[r²SCAN] PuMn2 intermetallic (R-3m, rhombohedral): unscreened Drude plasma energy = 2.74 eV, minimum Drude plasma frequency over polarization directions = 2.62 eV, lowest bulk plasmon energy = 13.97 eV, plasmonic quality factor −ε1/ε2 at 633 nm = 0.22, solar absorptance at zero transmittance = 38 %, daylight transmittance of a 10 nm film = 20 %
[r²SCAN] Y3Cu4Au2 (C2/m): unscreened Drude plasma energy = 5.08 eV, minimum Drude plasma frequency over polarization directions = 4.03 eV, lowest bulk plasmon energy = 11.98 eV, plasmonic quality factor −ε1/ε2 at 633 nm = 1.4, solar absorptance at zero transmittance = 30 %, daylight transmittance of a 10 nm film = 48 %
[r2SCAN+rVV10] manganese chromium sulfide (MnCrS4) (P2/m, monoclinic): unscreened Drude plasma energy = 2.58 eV, minimum Drude plasma frequency over polarization directions = 2.31 eV, lowest bulk plasmon energy = 7.06 eV, solar absorptance at zero transmittance = 61 %, daylight transmittance of a 10 nm film = 41 %, spectral width of the hyperbolic regime = 0.00 eV
[r²SCAN] Sr2Cu4ZnGa3 intermetallic (P-4m2, tetragonal): unscreened Drude plasma energy = 5.20 eV, minimum Drude plasma frequency over polarization directions = 4.61 eV, lowest bulk plasmon energy = 11.96 eV, plasmonic quality factor −ε1/ε2 at 633 nm = 0.76, solar absorptance at zero transmittance = 29 %, daylight transmittance of a 10 nm film = 31 %
[r²SCAN] Ni2IrPdAl4 intermetallic (R-3m, rhombohedral): unscreened Drude plasma energy = 5.26 eV, minimum Drude plasma frequency over polarization directions = 4.78 eV, lowest bulk plasmon energy = 19.78 eV, plasmonic quality factor −ε1/ε2 at 633 nm = 0.69, solar absorptance at zero transmittance = 37 %, daylight transmittance of a 10 nm film = 49 %
[r²SCAN] CoNi2 (Immm): unscreened Drude plasma energy = 6.84 eV, minimum Drude plasma frequency over polarization directions = 6.42 eV, lowest bulk plasmon energy = 11.80 eV, plasmonic quality factor −ε1/ε2 at 633 nm = 0.45, solar absorptance at zero transmittance = 28 %, daylight transmittance of a 10 nm film = 18 %
[r²SCAN] CaMg2Ag2Sn2 (R-3m): unscreened Drude plasma energy = 4.07 eV, minimum Drude plasma frequency over polarization directions = 3.61 eV, lowest bulk plasmon energy = 11.40 eV, solar absorptance at zero transmittance = 50 %, daylight transmittance of a 10 nm film = 23 %, spectral width of the hyperbolic regime = 0.00 eV
[r2SCAN+rVV10] Ba2InGa2Sb4 (C2/m): unscreened Drude plasma energy = 2.97 eV, minimum Drude plasma frequency over polarization directions = 2.14 eV, lowest bulk plasmon energy = 11.84 eV, solar absorptance at zero transmittance = 51 %, daylight transmittance of a 10 nm film = 24 %, spectral width of the hyperbolic regime = 0.00 eV
[r²SCAN] V6MnIn intermetallic (Pm-3, cubic): unscreened Drude plasma energy = 2.80 eV, lowest bulk plasmon energy = 19.52 eV, plasmonic quality factor −ε1/ε2 at 633 nm = 0.31, solar absorptance at zero transmittance = 35 %, daylight transmittance of a 10 nm film = 18 %, mean interband ε″ (800–2500 nm) = 64
[r²SCAN] MgHf2Pd9 intermetallic (P4/mmm, tetragonal): unscreened Drude plasma energy = 3.95 eV, minimum Drude plasma frequency over polarization directions = 3.03 eV, lowest bulk plasmon energy = 9.35 eV, solar absorptance at zero transmittance = 46 %, daylight transmittance of a 10 nm film = 11 %, spectral width of the hyperbolic regime = 0.00 eV
[r²SCAN] Mg2Ga3Al3 intermetallic (Pmmm, orthorhombic): unscreened Drude plasma energy = 9.54 eV, minimum Drude plasma frequency over polarization directions = 9.40 eV, lowest bulk plasmon energy = 14.18 eV, plasmonic quality factor −ε1/ε2 at 633 nm = 1.4, solar absorptance at zero transmittance = 13 %, daylight transmittance of a 10 nm film = 9 %
[r²SCAN] BaIrAl9 intermetallic (P63/mmc, hexagonal): unscreened Drude plasma energy = 3.60 eV, lowest bulk plasmon energy = 13.68 eV, plasmonic quality factor −ε1/ε2 at 633 nm = 0.10, solar absorptance at zero transmittance = 36 %, daylight transmittance of a 10 nm film = 16 %, spectral width of the hyperbolic regime = 0.00 eV
[r²SCAN] Ca3Rh4In4 intermetallic (I-43m, cubic): unscreened Drude plasma energy = 2.14 eV, lowest bulk plasmon energy = 10.59 eV, plasmonic quality factor −ε1/ε2 at 633 nm = 0.51, solar absorptance at zero transmittance = 42 %, daylight transmittance of a 10 nm film = 38 %, mean interband ε″ (800–2500 nm) = 38
[r²SCAN] BiZr2O2 (I4/mmm): unscreened Drude plasma energy = 2.89 eV, minimum Drude plasma frequency over polarization directions = 1.83 eV, lowest bulk plasmon energy = 6.64 eV, threshold photon energy ħω_ib for interband absorption = 0.39 eV, solar absorptance at zero transmittance = 59 %, daylight transmittance of a 10 nm film = 38 %
[r2SCAN+rVV10] SrIrGe (P4/nmm): unscreened Drude plasma energy = 3.56 eV, minimum Drude plasma frequency over polarization directions = 3.16 eV, lowest bulk plasmon energy = 9.06 eV, solar absorptance at zero transmittance = 55 %, daylight transmittance of a 10 nm film = 37 %, spectral width of the hyperbolic regime = 0.00 eV
[r²SCAN] HfCrCo intermetallic (Imma, orthorhombic): unscreened Drude plasma energy = 3.44 eV, minimum Drude plasma frequency over polarization directions = 3.30 eV, lowest bulk plasmon energy = 9.32 eV, solar absorptance at zero transmittance = 41 %, daylight transmittance of a 10 nm film = 16 %, spectral width of the hyperbolic regime = 0.00 eV
[r²SCAN] Fe2RhPd intermetallic (P4/mmm, tetragonal): unscreened Drude plasma energy = 5.82 eV, plasmonic quality factor −ε1/ε2 at 633 nm = 0.03, solar absorptance at zero transmittance = 38 %, daylight transmittance of a 10 nm film = 19 %, spectral width of the hyperbolic regime = 0.00 eV, mean interband ε″ (800–2500 nm) = 28
[r²SCAN] Zr2Sn3 intermetallic (C2/m, monoclinic): unscreened Drude plasma energy = 3.14 eV, minimum Drude plasma frequency over polarization directions = 2.54 eV, lowest bulk plasmon energy = 15.33 eV, solar absorptance at zero transmittance = 42 %, daylight transmittance of a 10 nm film = 16 %, spectral width of the hyperbolic regime = 0.00 eV
[r²SCAN] ScNbRu2 intermetallic (P4/mmm, tetragonal): unscreened Drude plasma energy = 4.84 eV, minimum Drude plasma frequency over polarization directions = 4.68 eV, lowest bulk plasmon energy = 11.26 eV, solar absorptance at zero transmittance = 43 %, daylight transmittance of a 10 nm film = 12 %, spectral width of the hyperbolic regime = 0.00 eV
[r²SCAN] Ti4MoCu (P4/mmm): unscreened Drude plasma energy = 4.36 eV, minimum Drude plasma frequency over polarization directions = 3.01 eV, lowest bulk plasmon energy = 14.11 eV, plasmonic quality factor −ε1/ε2 at 633 nm = 0.15, solar absorptance at zero transmittance = 38 %, daylight transmittance of a 10 nm film = 21 %
[r2SCAN+rVV10] Y4SbPSe2 (P2/m, monoclinic): unscreened Drude plasma energy = 4.19 eV, minimum Drude plasma frequency over polarization directions = 3.83 eV, lowest bulk plasmon energy = 16.31 eV, solar absorptance at zero transmittance = 59 %, daylight transmittance of a 10 nm film = 61 %, spectral width of the hyperbolic regime = 0.00 eV
[r²SCAN] Hf3Zr3Sn2 intermetallic (Pmmm, orthorhombic): unscreened Drude plasma energy = 3.58 eV, minimum Drude plasma frequency over polarization directions = 3.49 eV, lowest bulk plasmon energy = 16.88 eV, plasmonic quality factor −ε1/ε2 at 633 nm = 0.37, solar absorptance at zero transmittance = 40 %, daylight transmittance of a 10 nm film = 30 %
[r²SCAN] MgHf2Zn2 (P4/mbm): unscreened Drude plasma energy = 2.96 eV, minimum Drude plasma frequency over polarization directions = 2.87 eV, lowest bulk plasmon energy = 14.90 eV, plasmonic quality factor −ε1/ε2 at 633 nm = 0.16, solar absorptance at zero transmittance = 42 %, daylight transmittance of a 10 nm film = 23 %
[r²SCAN] Y4ScCu5 intermetallic (P4/mmm, tetragonal): unscreened Drude plasma energy = 4.87 eV, minimum Drude plasma frequency over polarization directions = 4.01 eV, lowest bulk plasmon energy = 12.20 eV, plasmonic quality factor −ε1/ε2 at 633 nm = 0.50, solar absorptance at zero transmittance = 39 %, daylight transmittance of a 10 nm film = 50 %
[r²SCAN] Au6Zn5Al (C2/m): unscreened Drude plasma energy = 8.54 eV, minimum Drude plasma frequency over polarization directions = 8.21 eV, plasmonic quality factor −ε1/ε2 at 633 nm = 0.70, solar absorptance at zero transmittance = 21 %, daylight transmittance of a 10 nm film = 20 %, spectral width of the hyperbolic regime = 0.00 eV
[r2SCAN+rVV10] francium sodium iodide (Fr2NaI) (P4/mmm, tetragonal): unscreened Drude plasma energy = 1.95 eV, minimum Drude plasma frequency over polarization directions = 1.61 eV, lowest bulk plasmon energy = 2.08 eV, extent of the optically clear region above the plasmon energy = 2.88 eV, plasmonic quality factor −ε1/ε2 at 633 nm = 1.2, solar absorptance at zero transmittance = 56 %
[r²SCAN] europium neptunium nitride (EuNpN3) (Imma, orthorhombic): unscreened Drude plasma energy = 1.42 eV, minimum Drude plasma frequency over polarization directions = 1.23 eV, lowest bulk plasmon energy = 13.01 eV, solar absorptance at zero transmittance = 67 %, daylight transmittance of a 10 nm film = 41 %, spectral width of the hyperbolic regime = 0.00 eV
[r²SCAN] Zr2CAs (P63/mmc, hexagonal): unscreened Drude plasma energy = 4.19 eV, minimum Drude plasma frequency over polarization directions = 2.51 eV, lowest bulk plasmon energy = 19.23 eV, solar absorptance at zero transmittance = 53 %, daylight transmittance of a 10 nm film = 31 %, spectral width of the hyperbolic regime = 0.38 eV
[r2SCAN+rVV10] Sr3Pt4Sb4 (Immm): unscreened Drude plasma energy = 3.60 eV, minimum Drude plasma frequency over polarization directions = 2.96 eV, lowest bulk plasmon energy = 13.50 eV, solar absorptance at zero transmittance = 52 %, daylight transmittance of a 10 nm film = 44 %, spectral width of the hyperbolic regime = 0.00 eV
[r²SCAN] Y2PtIn (P4/mmm): unscreened Drude plasma energy = 4.91 eV, minimum Drude plasma frequency over polarization directions = 4.76 eV, lowest bulk plasmon energy = 11.95 eV, plasmonic quality factor −ε1/ε2 at 633 nm = 0.06, solar absorptance at zero transmittance = 43 %, daylight transmittance of a 10 nm film = 30 %
[r²SCAN] calcium yttrium sulfide (Ca4YS5) (I4/mmm, tetragonal): unscreened Drude plasma energy = 2.69 eV, minimum Drude plasma frequency over polarization directions = 0.85 eV, lowest bulk plasmon energy = 1.43 eV, threshold photon energy ħω_ib for interband absorption = 3.79 eV, extent of the optically clear region above the plasmon energy = 2.36 eV, solar absorptance at zero transmittance = 70 %
[r²SCAN] Hf2Zn3In intermetallic (Fmmm, orthorhombic): unscreened Drude plasma energy = 3.52 eV, minimum Drude plasma frequency over polarization directions = 3.36 eV, lowest bulk plasmon energy = 14.88 eV, solar absorptance at zero transmittance = 48 %, daylight transmittance of a 10 nm film = 28 %, spectral width of the hyperbolic regime = 0.00 eV